Q: What does HSE06+D3 give for LaTi2Al20 in Fd-3m?
A: The Debye temperature (Θ_D) is 627 K.